DFT results

We ran r2SCAN+U on monoclinic ferric niobate [No. 12] and found that its largest atomic moment is 3.93 μB, its magnetisation is 0.00 T and its lead of parallel spins over the best other order is -85.7 meV per magnetic atom.